Calculations on CsBe2MoF8 (R-3) with r2SCAN+U yield a magnetic moment per formula unit of 3.0 μB. Calculations on La2Co2NiPtAs4 (C222) with r2SCAN (remark: another spin order may be lower) yield a net magnetic moment of 3.47 μB/formula unit. Calculations on OsBe3B (Cm) with PBE yield a total magnetic moment of 0.00 μB per formula unit. With r2SCAN+rVV10, we obtain for VSeTe (P-6m2) (remark: another spin order may be lower) a net magnetic moment of 1.05 μB/formula unit. Calculations on TaCoAs (Pnma) with r2SCAN yield a net moment of 0.79 μB/formula unit. With HSE06, we obtain for Fe2Se3O12 (P21/c) (remark: not the ground state) a total spin moment of 10.00 μB per formula unit. With HSEsol, we obtain for Li2BaGeSe4 (I-42m) a total magnetic moment of 0.00 μB per formula unit. Calculations on BaCaRu2O6 (I-42m) with optB88-vdW (remark: another spin order may be lower) yield a total magnetization per formula unit of 3.65 Bohr magnetons. With HISS, we obtain for Er2B3C2 (Cmmm) (remark: another spin order may be lower) a total spin moment of 6.20 μB per formula unit. Calculations on NbCl4 (C2/m) with r2SCAN+D4 yield a total magnetic moment of 0.00 μB per formula unit. Calculations on Ba4LaSbTe4 (I4/mmm) with r2SCAN+rVV10 yield a total spin moment per formula unit of 0.00 μB. Calculations on Cs3Al2F9 (R3m) with LDA yield a net magnetic moment of 0.00 μB per formula unit. With r2SCAN+rVV10, we obtain for AuInSe2 (P-4m2) a total spin moment per formula unit of 0.00 μB. With r2SCAN, we obtain for MgTaN2 (I41/amd) a net magnetic moment of 0.00 μB/formula unit. With r2SCAN, we obtain for BaPd (Fm-3m) a magnetic moment of 0.00 μB per formula unit. With r2SCAN, we obtain for Li2UTe3 (C2/m) a magnetic moment of 2.00 μB/formula unit.